Simulation summary

Crystal  Symmetry  Case  Method  Remark  ΔEf(q = +1) with the Fermi energy at the VBM [eV]  ΔEf(q = 0) with the Fermi energy at the VBM [eV]  ΔEf(q = -1) with the Fermi energy at the VBM [eV]
cubic copper vanadium selenide  P-43m  Si(V) defect, in the growth environment that most promotes this defect  r2SCAN with HSE06 band edges  further charges may be stable  1.72  1.46  1.78